DFT results

According to PBE+U, monoclinic BiVO₂(SeO₃)₂ (No. 14) (remark: it relaxed far from the starting structure) has an energy of formation of -1.58 eV per atom.